Calculated properties

Sr2SnBi2 (P4/mbm) by r2SCAN+rVV10 → electronic density of states N(E_F) with SO coupling 0.57 per eV per atom
SmSbTe (P4/nmm) by r2SCAN+rVV10 → electronic density of states N(E_F) with SO coupling 0.17 per eV per atom